At the DFT-HSE06 level, C17H11NO [#2] shows a calculated VBM–CBM gap of 2.87 eV.
At the DFT (LDA) level, LiAgPbSnS2Se2 [#1] shows a calculated VBM–CBM gap of 1.05 eV.